First-principles data

- IrPdGe (space group P-62m, No. 189): HSE06 hybrid DFT conventional cell volume 134.3 Å³, number of atoms in the cell 9, volume per atom 14.92 Å³
- PdNb$_{2}$Te$_{6}$ (space group C2/m, No. 12): rVV10 conventional cell volume (18 atoms) 507.9 Å³, volume per atom 28.21 Å³
- Cu$_{2}$HgSnSe$_{2}$S$_{2}$ (space group Fmm2, No. 42): SOGGA conventional cell volume (32 atoms) 709.8 Å³
- Al$_{4}$PBi$_{2}$Sb (space group Pmm2, No. 25): PET-OMat-S (machine-learned potential) conventional cell volume 232.3 Å³, number of formula units Z 1
- NbVRu (space group Cm, No. 8): HSE06 hybrid DFT conventional cell volume 88.26 Å³, number of formula units Z 2
- Pt$_{6}$GeSi$_{2}$ (space group P-6, No. 174): optB88-vdW conventional cell volume (9 atoms) 138.3 Å³, volume per atom 15.37 Å³
- InLaPd2 (space group R-3m): r2SCAN-L conventional cell volume (hexagonal axes) 270.4 Å³, number of formula units Z 3
- CaTi2Te5 (space group P-1): r2SCAN meta-GGA conventional cell volume (Z = 10) 2374 Å³
- NbPtGe (space group P2$_{1}$/m, No. 11): DFT (PBEsol) conventional cell volume 95.12 Å³, number of formula units Z 2
- Zn$_{2}$Hf$_{3}$Ta$_{2}$O$_{13}$ (space group P-1, No. 2): HSE06 hybrid DFT conventional cell volume (Z = 1) 284.2 Å³
- Sr$_{5}$Ta$_{2}$O$_{10}$ (space group Cmc2$_{1}$, No. 36): r2SCANh conventional cell volume 1045 Å³, number of atoms in the cell 68, volume per atom 15.37 Å³
- AlHfF$_{7}$ (space group P2$_{1}$, No. 4): r2SCAN meta-GGA conventional cell volume 208.6 Å³, number of atoms in the cell 18